When Li2AlInW4O16 (space group C2) is calculated with PET-OMat-S (machine-learned potential), the cell volume is 546.5 Å³, the number of formula units Z is 2 and the volume per atom is 11.39 Å³. We ran r2SCAN+SOC on CaAuP (calcium gold phosphide) (space group Cmcm, No. 63) and found that its cell volume (Z = 4) is 248.3 Å³. We ran PBE on Mn₄Pt₃Si (manganese platinum silicide) (space group C2, No. 5) and found that its volume of the conventional unit cell is 473.0 Å³ and its number of formula units Z is 4. We ran PET-OMAD-S (machine-learned potential) on TlBi (space group Pm-3m) and found that its volume of the unit cell (2 atoms) is 58.80 Å³ and its volume per atom is 29.40 Å³. When cubic Ti₃Sb is calculated with PBEsol, the unit cell volume (Z = 2) is 136.4 Å³. We ran HSE06 on the Pu-Pt-Pb compound Pu₂Pt₂Pb (space group P4/mbm, No. 127) and found that its cell volume V is 236.3 Å³ and its number of atoms in the cell is 10. We ran r2SCAN on Sr₃BiN (strontium bismuth nitride) (space group P6₃/mmc, No. 194) and found that its cell volume is 296.7 Å³, its number of formula units Z is 2 and its volume per atom is 29.67 Å³. When Ba2Mg(AsO4)2 (space group P21/c) is calculated with SCAN, the cell volume V (Z = 4) is 816.4 Å³. When TiNbCN (space group Pmm2, No. 25) is calculated with r2SCAN+SOC, the unit cell volume (Z = 1) is 43.06 Å³. When Li₂O (lithium oxide) (space group Fm3̄m, No. 225) is calculated with PBEsol+D3(BJ), the cell volume is 95.49 Å³ and the number of atoms in the cell is 12. We ran EAM (force field) on CuAl (space group Pm-3m) and found that its unit cell volume (Z = 1) is 27.99 Å³. When KAuS (potassium gold sulfide) (space group C2/m, No. 12) is calculated with r2SCAN+rVV10, the unit cell volume (Z = 8) is 696.5 Å³.